First-principles data

## SrPt₂SbAs in P4/nmm, #129
r2SCAN results
states at the Fermi level per eV per atom of its element (Sr 4d): 0.39
states at the Fermi level per eV per atom of its element (Pt 5d): 0.43
states at the Fermi level per eV per atom of its element (Sb 5s): 0.039
states at the Fermi level per eV per atom of its element (Sb 5p): 0.60
states at the Fermi level per eV per atom of its element (As 4s): 0.097
states at the Fermi level per eV per atom of its element (As 4p): 0.42